With DFT (r2SCAN), we obtain for Ba2Cu2HfSe5 (space group No. 12) a volume of 25.1 A^3/atom.
With DFT (r2SCAN), we obtain for YRhIrGe2 (space group P4/nmm) a volume of 17.6 A^3/atom.
Calculations on YRhZnSi (space group No. 139) with DFT (r2SCAN) yield a volume of 18.5 A^3/atom.
With rMS-RPBEl, we obtain for Fe7Si2O12 (space group No. 15) a volume of 10.4 A^3/atom.